Within r2SCAN, tetragonal Cu₂Ag₃ [P4/nmm, tetragonal] is found to have an energy above the hull (EAH) of 39 meV/atom, a cohesive energy of 3.24 eV atom⁻¹, a total DOS at the Fermi energy of 0.29 per eV per atom, a Sommerfeld parameter γ from the bare DOS at E_F of 3.35 mJ/(mol K²) and a density of 10 g/cm³.
Within r2SCAN, hexagonal TiFe₆Ge₆ [P6/mmm, hexagonal] is found to have a 50 K vibrational entropy of 21 J/(mol K), a 100 K vibrational entropy of 100 J/(mol K), a 200 K vibrational entropy of 259 J/(mol K), a 298 K vibrational entropy of 373 J/(mol K), a 600 K vibrational entropy of 590 J/(mol K) and a 1000 K vibrational entropy of 754 J/(mol K).
Within PET-OMat, harmonic, at constant volume, on a structure that the potential relaxed and DFT didn't, orthorhombic GdIrO₃ [Cmcm, orthorhombic] is found to have a harmonic heat capacity at 298 K by a learned potential of 98.5 J/(mol K).
Within r2SCAN+rVV10, orthorhombic Sr₅Al₂As₆ [Pbam, orthorhombic] is found to have a 50 K vibrational entropy of 53 J/(mol K), a 100 K vibrational entropy of 170 J/(mol K), a 200 K vibrational entropy of 352 J/(mol K), a 298 K vibrational entropy of 472 J/(mol K), a 600 K vibrational entropy of 693 J/(mol K) and a 1000 K vibrational entropy of 857 J/(mol K).